Calculated properties

When the (101̄1) facet of Lu₅Ge₃ in P6₃/mcm, no. 193 is calculated with r2SCAN meta-GGA, the γ_surf is 1.5 J/m². We ran r2SCAN meta-GGA on the (100) facet of La₆BO₆N₃ in Cmcm, no. 63 (terminated by La₆BO₆N₃ over La₆BO₆N₃) and found that its γ_surf is 1.4 J/m². We ran r2SCAN+rVV10 on the (001) facet of Bi₂LaBaS₆ in P2₁/c, no. 14 (terminated by Bi (out of BiS) over S, S (out of BiS), Ba, S, LaS, S, Bi, S, S, Bi, S, LaS, S, Ba and BiS) and found that its γ_surf is 0.8 J/m². When the (11-20) surface of C40 VSi2 in P6222 (7.5 Å film) is calculated with HSE06 hybrid DFT (remark: doubtful: it includes the strain energy of another functional's geometry), the γ_surf is 2.4 J/m².